DFT results

BaCoH7 (No. 44) was studied in r2SCAN, where its mass density equals 3.57 g/cm3, its formation energy with respect to competing phases equals 51 meV/atom and its cohesive energy E_c equals 2.83 eV per atom.
As3OsPSi4 (No. 1) was studied in r2SCAN, where its mass density equals 5.62 g/cm3 and its cohesive energy E_c equals 4.54 eV per atom.
O2SbTl (No. 99) was studied in rev-vdW-DF2, where its mass density equals 7.76 g/cm3.
Within r2SCAN, NdSiTc (No. 62) is found to have a mass density of 7.78 g/cm3 and a DOS(E_F) of 0.877 per eV per atom.